DFT results

* K₂Li₂TiTe₄ [C222]: r²SCAN+D3(BJ)+SOC volume of the unit cell (Z = 2) 575.1 Å³
* PtZn₂Au [P4/mmm]: HSE volume of the unit cell (Z = 1) 60.54 Å³
* Pb2TeCl2 [P-3m1]: r²SCAN volume of the unit cell 158.4 Å³, number of formula units Z 1, volume per atom 31.67 Å³
* NaMoSi₂O₆ [C2/c]: r²SCAN volume of the unit cell (Z = 4) 442.8 Å³
* Mg₃Mo₂O₇ [Cc]: r²SCAN+U volume of the unit cell (48 atoms) 518.4 Å³
* ZnGaGeN₃ [P2₁]: HSE volume of the unit cell (Z = 4) 272.6 Å³
* PaPt₅ [F4̄3m]: r²SCAN volume of the unit cell 416.6 Å³, number of atoms in the cell 24
* Li2CoCrO4 [R-3m]: r²SCAN+U volume of the unit cell (hexagonal axes) 201.8 Å³, number of atoms in the cell 24
* BaPtIrGe2 [I-4m2]: r²SCAN volume of the unit cell 219.8 Å³, number of formula units Z 2, volume per atom 21.98 Å³
* WSnS₂Se₂ [P6̄m2]: BEEF-vdW (remark: doubtful: it relaxed to a cell whose proportions differ from the given one's by over 8%) volume of the unit cell 139.6 Å³, number of atoms in the cell 6
* MnOsGe [C2/m]: r²SCAN volume of the unit cell 168.5 Å³, number of formula units Z 4, volume per atom 14.04 Å³
* RuAl2 [P6222]: r²SCAN volume of the unit cell 123.9 Å³, number of atoms in the cell 9, volume per atom 13.77 Å³
* ordered Mg₀.₅Zn₀.₅S [Cm]: GGA-PBEsol volume of the unit cell 500.6 Å³, number of atoms in the cell 24, volume per atom 20.86 Å³
* Cs₂RbInF₆ [Fm3̄m]: GGA-PBE volume of the unit cell 894.9 Å³, number of formula units Z 4
* LaY₃Mn₄Si₄ [P4mm]: r²SCAN volume of the unit cell (12 atoms) 240.7 Å³, volume per atom 20.06 Å³
* BaAu₂SiSe₄ [I222]: r²SCAN+rVV10 volume of the unit cell 431.4 Å³, number of formula units Z 2